Computed values

| Crystal | Symmetry | Functional | Result |
|---|---|---|---|
| tetragonal AlLaRu$_{2}$Ge$_{2}$ | P4mm | r2SCAN+rVV10 | unit cell volume 117.1 Å³; number of atoms in the cell 6 |
| orthorhombic MgZn$_{2}$O$_{3}$ | Immm | r²SCAN | unit cell volume (12 atoms) 115.0 Å³; volume per atom 9.580 Å³ |
| rhombohedral CaTiF$_{6}$ | R$\bar{3}$m | GGA-PBEsol | unit cell volume (hexagonal axes) 288.1 Å³; number of formula units Z 3; volume per atom 12.01 Å³ |
| tetragonal Sr$_{2}$BaPBi | P4/mmm | r2SCAN+rVV10 | unit cell volume (Z = 1) 201.0 Å³ |
| hexagonal BaO | P6$_{3}$/mmc | SevenNet-0 (machine-learned potential) | unit cell volume 101.8 Å³; number of formula units Z 2 |
| monoclinic InGaP$_{2}$ | Cm | GGA-PBEsol | unit cell volume 543.5 Å³; number of formula units Z 6 |
| tetragonal Cu$_{6}$InP$_{3}$ | P4/mmm | r2SCAN+rVV10 | unit cell volume 153.7 Å³; number of formula units Z 1 |
| monoclinic Sr$_{2}$ThS$_{3}$ | C2/m | r²SCAN | unit cell volume (24 atoms) 614.6 Å³ |
| monoclinic (C$_{3}$H$_{6}$O)(Br$_{2}$) | C2/c | r2SCAN+rVV10 | unit cell volume 615.8 Å³; number of atoms in the cell 48; volume per atom 12.83 Å³ |
| trigonal Ti$_{2}$S$_{2}$TeSe | P3m1 | optB88-vdW | unit cell volume (12 atoms) 267.8 Å³ |
| monoclinic ordered Si$_{0.5}$Ge$_{2.5}$P$_{4}$ | Cc | r²SCAN | unit cell volume 1224 Å³; number of atoms in the cell 56; volume per atom 21.85 Å³ |
| cubic LiAgTe | F$\bar{4}$3m | MACE-MPA-0 (machine-learned potential) | unit cell volume (12 atoms) 283.5 Å³ |
| vacancy-ordered double perovskite Rb2SnBr6 | Fm-3m | PBE+D3 | unit cell volume (Z = 4) 1219 Å³; volume per atom 33.87 Å³ |
| HfZrSe3Te | P3m1 | r2SCAN+rVV10 | unit cell volume 160.5 Å³; number of formula units Z 1; volume per atom 26.76 Å³ |
| rhombohedral CoNiSi$_{4}$ | R$\bar{3}$m | GGA-PBEsol | unit cell volume (hexagonal axes) 227.4 Å³; number of formula units Z 3 |
| triclinic TaNb$_{2}$Si$_{5}$Ge | P1 | r²SCAN | unit cell volume (9 atoms) 132.9 Å³ |
| rhombohedral Ni$_{2}$Ru$_{3}$Be$_{4}$P | R$\bar{3}$m | r²SCAN | unit cell volume (hexagonal axes) 309.6 Å³; number of formula units Z 3; volume per atom 10.32 Å³ |
| I-Cu2MoS4 | I-42m | r2SCAN+rVV10 | unit cell volume 290.5 Å³; number of atoms in the cell 14 |
| zinc-blende GaP | F-43m | PBEsol+D3 | unit cell volume (8 atoms) 161.2 Å³ |
| trigonal Cu$_{2}$GaAlO$_{4}$ | P$\bar{3}$m1 | PBEsol+D3 | unit cell volume 82.83 Å³; number of atoms in the cell 8; volume per atom 10.35 Å³ |
| Cd7S6Te | R-3m | GGA-PBEsol | unit cell volume (hexagonal axes) 862.4 Å³; number of atoms in the cell 42 |
| monoclinic Si$_{3}$CN$_{4}$ | Pm | GGA-PBEsol | unit cell volume (Z = 1) 85.03 Å³ |
| hexagonal Hf$_{3}$Ti$_{3}$CoSb$_{2}$ | P$\bar{6}$2m | MACE-MPA-0 (machine-learned potential) | unit cell volume 171.8 Å³; number of formula units Z 1 |
| orthorhombic K$_{2}$AgAs | Cmcm | r2SCAN+SOC | unit cell volume (16 atoms) 475.2 Å³ |